First-principles data

## La8CoIn3 [P63mc, no. 186]
r2SCAN results
states at the Fermi level: 0.34 per eV per atom

## CaPt2Au3 [P6/mmm, no. 191]
r2SCAN results
states at the Fermi level: 0.31 per eV per atom